First-principles data

With GGA-PBEsol, we obtain for LaTi₂B₂ [I4/mmm] a DOS near E_F (about ±0.2 eV) of 0.801 states/eV per atom.
With r²SCAN, we obtain for Ti₃B₂ [P4/mbm] a B_0 of 178 GPa.
Calculations on CsRbI2Cl12 [R-3m] with DD-RSH-CAM yield a median optical excitation energy of 6.595 eV.
Calculations on TaRuSi [P-62m] with r²SCAN yield an electronic DOS at the Fermi energy of 0.72 per eV per atom.
With r2SCAN+U+rVV10, we obtain for C₅H₆MnN₂O₆ [P2₁/c] an energy separation to the next valence band of the same spin of 0.00 eV.
With HSE06+BSE, we obtain for M'-YTaO4 [P2/c] a binding energy of the lowest zero-momentum exciton of 1.141 eV and a n(589 nm) with excitonic effects of 2.187.
With r²SCAN, we obtain for 2H-LiNbS2 [P63/mmc] a highest phonon frequency ω_max of 460 cm-1, an average phonon wavenumber of 275 cm-1, a Debye temperature from the first moment of the phonon density of states of 527 K, a largest gap in the phonon spectrum of 0 cm-1, a zero-point energy of 51.1 meV/atom and a specific heat capacity at constant volume c_V (T = 298 K) of 0.522 kJ/(kg K).
With r²SCAN, we obtain for Sn₂Pb₂S₃Se [Pmmm] a ΔH_f of -0.53 eV/atom.
With r2SCAN+D4, we obtain for Na₂HOBr(010) [P2₁/m] (film thickness 3.7 Å) (remark: doubtful: this method may have relaxed the cell to another structure than the given one) a specific surface energy of 0.34 J m⁻².
Calculations on Srᵢ in Sr₄Nb₂O₉ [P6₃/m] (at the chemical potential limit most favorable to the defect) with r2SCAN with HSE06 band edges (remark: further charges may be stable) yield a formation energy in the +2 charge state with the Fermi level at the valence band maximum of -5.76 eV, a formation energy in the +1 charge state with the Fermi level at the valence band maximum of -2.42 eV and a formation energy in the 0 charge state with the Fermi level at the valence band maximum of 1.57 eV.
With r²SCAN, we obtain for the (001) surface of pyrite-type PbO2 [Pa-3] (8.1 Å film) a surface ionization potential (IP) of 7.70 eV.
Calculations on Li₂ZnSi [P6₃/mmc] with r²SCAN yield a reflectance (λ = 450 nm) of 48 %, a reflectance (λ = 550 nm) of 41 %, a reflectance (λ = 633 nm) of 36 % and a reflectance (λ = 650 nm) of 36 %.
With r2SCAN+SOC, we obtain for p-type carriers in Sr₅Sn₃ [I4/mcm] (remark: The undoped crystal's own electrons and holes change the coefficient by 10 μV/K or more up to 10²¹ per cm³ at 300 K, up to 10²¹ at 600 K and up to 10²¹ at 900 K, and the second set's often at heavier doping and lower temperature too. Those values, of which some even have their sign reversed, hang on the overlap, and on giving electrons and holes the same relaxation time. r2SCAN can close a real gap. HSE06 gives these bands no gap) a (PF/τ)_max (300 K) of 4.3 ×10¹⁰ W/(m K² s) and a (PF/τ)_max (600 K) of 2.5 ×10¹⁰ W/(m K² s).
Calculations on Sr2CaCl6 [P42/mnm] with HSE yield a theoretical direct gap E_g^dir of 6.74 eV and a theoretical band gap in the presence of spin-orbit coupling of 6.73 eV.
Calculations on C18H20N2 [P21/c] with r2SCAN+rVV10 yield a principal EFG component V_zz at the N site of -9.06 ×10²¹ V/m², a nitrogen electric field gradient (EFG) asymmetry parameter of 0.12, an absolute value of the nuclear quadrupole coupling constant of nitrogen of 4.48 MHz and a maximum nitrogen nuclear quadrupole resonance (NQR) frequency of 3.49 MHz.
Calculations on double perovskite NiMnSc₂O₆ with r2SCAN+U yield a magnetic moment of 0.50 μB/atom.
With r2SCAN+rVV10 and r2SCAN, we obtain for SbP₅ [Cm] (remark: signs depend on the cell's orientation) an e31 coefficient of 0.07 C/m2, an e32 coefficient of -0.02 C/m2, an e33 coefficient of -0.17 C/m2 and an e35 coefficient of 0.05 C/m2.
Calculations on Sr3Ca12Al [P4/mmm] with r²SCAN yield a luminous transmittance of a 10 nm thick film of 60 %, a hyperbolic spectral bandwidth Δ(ħω) of 0.00 eV and a ⟨ε_2^inter⟩ (800–2500 nm) of 24.
With r²SCAN, we obtain for LiScTeS₄ [Imma] a Li–S nearest-neighbor distance of 2.43 Å, a Sc–S nearest-neighbor distance of 2.58 Å and a Te–S nearest-neighbor distance of 2.64 Å.
Calculations on CdHg2ZnTe4 [I-4] (+1.6% biaxial strain in the (001) plane) with GGA-PBEsol yield a mean atomic volume of 33.0 Å^3/atom.
Calculations on YZnSbO [P4/nmm] with r²SCAN yield a dimensionless Fröhlich coupling strength for electrons of 1.22, a binding energy of the electron polaron of 39 meV, an electron polaron effective mass of 1.1 m_e, a Fröhlich α (holes) of 0.924, a hole polaron binding energy of 30 meV and a hole-polaron mass m_pol of 0.41 m_e.
Calculations on BaCrF6 [C2/m] with r2SCAN+U yield an absolute value of the nuclear quadrupole coupling constant of chromium of 40.5 MHz and a maximum chromium nuclear quadrupole resonance (NQR) frequency of 20.4 MHz.
With r2SCAN with HSE06 band edges, we obtain for Geᵢ in Cu₂GeS₃ (copper germanium sulfide) [Imm2] (at the chemical potential limit most favorable to the defect) (remark: further charges may be stable) a formation energy in the +2 charge state with the Fermi level at the valence band maximum of 2.26 eV, a formation energy in the +1 charge state with the Fermi level at the valence band maximum of 2.51 eV and a formation energy in the 0 charge state with the Fermi level at the valence band maximum of 2.67 eV.
With GGA-PBEsol, we obtain for the (01-18) surface of Pt3Ga2 [R-3] an electron work function of 5.01 eV.